{"formula": "CaLa2SnO6", "sg": "R-3", "xc": "r2SCAN meta-GGA", "mean phonon frequency (Ca) [cm-1]": 267, "mean phonon frequency (La) [cm-1]": 121, "mean phonon frequency (Sn) [cm-1]": 218, "mean phonon frequency (O) [cm-1]": 375}
{"formula": "Cs2MgPbS4", "sg": "I-42m", "xc": "DFT (PBEsol)", "energy of formation [eV/atom]": -0.90}
{"formula": "film of Al(111) [Fm-3m] on Ta2O5(100) [C2/c]", "xc": "r2SCAN+rVV10", "remark": "this method failed a lab check: work of separation", "work of separation [J/m²]": 1.12}
{"formula": "Ag2Br6CaNa2", "sg": "#12", "xc": "HSE06 hybrid DFT", "calculated least direct gap [eV]": 4.17, "calculated band gap with spin-orbit coupling [eV]": 3.95}
{"formula": "CaLaMnNbO6", "sg": "#7", "xc": "HSE06 hybrid DFT", "calculated band gap [eV]": 3.91}
{"formula": "Cl4HoNa", "sg": "#13", "xc": "r2SCAN+rVV10", "field gradient Vzz (Na) [×10²¹ V/m²]": -0.38, "field gradient's asymmetry (Na)": 0.18, "quadrupole coupling size (Na) [MHz]": 0.962, "highest NQR line (Na) [MHz]": 0.483}
{"formula": "CsGdHgS3", "sg": "#63", "xc": "r2SCAN+rVV10", "energy of formation [eV/atom]": -1.51}
{"formula": "C15H19NO4", "sg": "#2", "xc": "r2SCAN+rVV10", "electron mass (at 14° from [011]) [m_e]": 8.3, "electron mass (at 3° from [1−11]) [m_e]": 18, "electron mass (at 22° from the normal to the bc plane) [m_e]": 36}
{"formula": "GeRuTe", "sg": "#14", "case": "temperature: 300 K", "xc": "r2SCAN meta-GGA", "lattice thermal conductivity within one 100 nm grain (a) [W/(m K)]": 6.5, "lattice thermal conductivity within one 100 nm grain (b) [W/(m K)]": 9.3, "lattice thermal conductivity within one 100 nm grain (c) [W/(m K)]": 7.5}
{"formula": "moncheite (platinum ditelluride)", "xc": "vdW-DF-cx", "net moment [μB/atom]": 0.00}
{"formula": "Pd2Si (palladium silicide)", "sg": "#189", "xc": "r2SCAN meta-GGA", "mean linear thermal expansion (100 K) [ppm/K]": 9.6, "mean linear thermal expansion (200 K) [ppm/K]": 12.5, "mean linear thermal expansion (300 K) [ppm/K]": 13.4, "mean linear thermal expansion (400 K) [ppm/K]": 13.8, "mean linear thermal expansion (500 K) [ppm/K]": 13.9, "mean linear thermal expansion (700 K) [ppm/K]": 14.1, "experimental value": "linear thermal expansion coefficient 15.5 10⁻⁶/K"}
{"formula": "CaO8P2Ti", "sg": "#12", "xc": "r2SCAN meta-GGA", "energy above hull [meV/atom]": 9, "cohesive energy [eV/atom]": 5.94, "density [g/cm³]": 3.16}